Task: estimate the r2SCAN result for tetragonal InLaGe2 (P42mc).
Answer: real permittivity ε′ at 633 nm 2.1 and imaginary part of the dielectric constant at a wavelength of 633 nm 24

Task: estimate the r2SCAN result for orthorhombic Zn4Pt4Ca3 (Immm).
Answer: real permittivity ε′ at 633 nm -5.7 and imaginary part of the dielectric constant at a wavelength of 633 nm 17

Task: estimate the r2SCAN result for Ti3GeN2 (P63/mmc).
Answer: real permittivity ε′ at 633 nm -13 and imaginary part of the dielectric constant at a wavelength of 633 nm 19

Q: What does r2SCAN give for tetragonal PtVTa2 (P42/mmc)?
A: The real permittivity ε′ at 633 nm is -1.8 and the imaginary part of the dielectric constant at a wavelength of 633 nm is 34.

Q: What does r2SCAN give for cubic Ga2Sc6ON (Fm-3m)?
A: The real permittivity ε′ at 633 nm is -2.2 and the imaginary part of the dielectric constant at a wavelength of 633 nm is 23.

Q: What does r2SCAN give for PtCu3Zn4 (Pmma)?
A: The real permittivity ε′ at 633 nm is -16 and the imaginary part of the dielectric constant at a wavelength of 633 nm is 8.3.

Task: estimate the r2SCAN result for orthorhombic AuAg2Sr (Cmcm).
Answer: real permittivity ε′ at 633 nm -9.2 and imaginary part of the dielectric constant at a wavelength of 633 nm 14

Q: What does r2SCAN give for monoclinic Ga2Mg2Ca (C2/m)?
A: The real permittivity ε′ at 633 nm is 3.3 and the imaginary part of the dielectric constant at a wavelength of 633 nm is 27.

Task: estimate the r²SCAN+rVV10 result for orthorhombic Y5Sb4Se (Immm).
Answer: real permittivity ε′ at 633 nm 10 and imaginary part of the dielectric constant at a wavelength of 633 nm 9.9

Q: What does r2SCAN give for tetragonal Zr2ScAs2 (P4/mbm)?
A: The real permittivity ε′ at 633 nm is 5.9 and the imaginary part of the dielectric constant at a wavelength of 633 nm is 17.

Task: estimate the r2SCAN result for hexagonal CuPtLa (P-6m2).
Answer: real permittivity ε′ at 633 nm 6.5 and imaginary part of the dielectric constant at a wavelength of 633 nm 17

Q: What does r2SCAN give for SrLaC4 (C2/m)?
A: The real permittivity ε′ at 633 nm is -0.53 and the imaginary part of the dielectric constant at a wavelength of 633 nm is 0.61.